Computed values

HSE06 + spin-orbit coupling predicts that full-Heusler Ba₂AuSb has an electrical conductivity per relaxation time σ/τ of the undoped material at 600 K of 0.0037 ×10¹⁸ per Ω m s and an electrical conductivity per relaxation time σ/τ of the undoped material at 900 K of 0.12 ×10¹⁸ per Ω m s. HSE06 gives a P atom occupying a N lattice site (P(N)) in zinc-blende aluminum nitride (remark: further charges may be stable) a (4+/+) thermodynamic transition level above the valence band edge of 0.18 eV, a (4+/+) thermodynamic transition level below the conduction band edge of 4.37 eV, a (+/0) thermodynamic transition level above the valence band edge of 1.00 eV and a (+/0) thermodynamic transition level below the conduction band edge of 3.55 eV. r²SCAN predicts that rhombohedral dysprosium formate [R3m] has an average Bader charge of Dy of 2.34 e, an average Bader charge of H of 0.14 e, an average Bader charge of C of 1.67 e and an average Bader charge of O of -1.29 e. r2SCAN+rVV10 gives Ti2SSeTe2 [P3m1] (-2.4% biaxial strain in the (0001) plane) a cell parameter a of 3.530 Å, a lattice parameter c of 13.02 Å, a D_calc of 5.461 g cm⁻³, an average nearest-neighbor distance ⟨d_NN⟩ of 2.558 Å, a minimum distance from S to its nearest neighbors of 2.392 Å and a maximum first-shell bond length around sulfur of 2.392 Å. r²SCAN predicts that tetragonal Ba₂Ag₃In₄Sn [P4̄m2] has an electron occupation of the 5p subshell per barium atom of 6.0, a centroid of the occupied Ba 5p PDOS (E_F = 0) of -13.86 eV, an electron occupation of the 4d subshell per silver atom of 9.8, a centroid of the occupied Ag 4d PDOS (E_F = 0) of -4.94 eV, an electron occupation of the 5s subshell per indium atom of 1.4 and a centroid of the occupied In 5s PDOS (E_F = 0) of -5.32 eV. r²SCAN gives tetragonal Cd₄ZnSe₅ [I4̄] (under biaxial strain of -2.4% in the (001) plane) a harmonic mean of the directional hole effective masses of 0.237 m0, an energy difference ΔE with respect to the unstrained lattice of 5.448 meV/atom and an average in-plane stress (σ_xx + σ_yy)/2 (tensile > 0) of -1.258 GPa. r²SCAN predicts that tetragonal LaRhPO [P4/nmm] has an optical dielectric constant (real part, 633 nm) of 11 and an imaginary relative permittivity (2nk) at 633 nm of 5.8. r2SCAN+rVV10 gives orthorhombic SrGeBi [Cmcm] a nearest-neighbour Ge–Ge distance of 2.56 Å, a distance between the nearest strontium and germanium atoms of 3.25 Å and a nearest-neighbour Bi–Bi distance of 3.28 Å. r2SCAN+U gives post-perovskite sodium nickel fluoride an electron effective mass m* of 9.00 m0. r2SCAN + spin-orbit coupling predicts that tetragonal Fe₃Pt₂ [P4/mmm] has a magnetocrystalline anisotropy constant of 5.58 MJ/m³, a MCA energy of 0.78 meV per magnetic atom, a magnetic anisotropy field H_K of 8.2 T, a magnetic hardness parameter of 1.55, a theoretical maximum energy product of 582 kJ/m³ and a spin part of the magnetisation of 1.71 T. HSE06 predicts that orthorhombic Sr₂AuGa [Amm2] has a lowest ω_opt(Γ) (< 0 if imaginary) of 64.42 cm⁻¹. r2SCAN+U gives K3PuV2O8 [C2/m] a hull distance of 8 meV/atom and a D_calc of 4.17 g cm⁻³. r²SCAN gives MnNi14Ga [Amm2] a net magnetic moment μ of 0.8 Bohr magnetons per atom. DD-RSH-CAM predicts that a S monovacancy (V(S)) in cubic Zn₄SeS₃ [P4̄3m] has a (2+/0) thermodynamic transition level above the valence band edge of 1.95 eV, a (2+/0) thermodynamic transition level below the conduction band edge of 1.80 eV, a (0/−) thermodynamic transition level above the valence band edge of 2.99 eV, a (0/−) thermodynamic transition level below the conduction band edge of 0.75 eV, a (−/2−) thermodynamic transition level above the valence band edge of 3.29 eV and a (−/2−) thermodynamic transition level below the conduction band edge of 0.46 eV. r²SCAN gives a (010)-oriented surface of monoclinic Cu₂ZnSiSeS₃ [Cm] (top layer CuS, then ZnSiSeS, from the bulk band edges) a surface electron affinity χ of 4.1 eV. r2SCAN+rVV10 gives monoclinic Bi₅S₇ [C2/m] a distance between the nearest bismuth and sulfur atoms of 2.72 Å.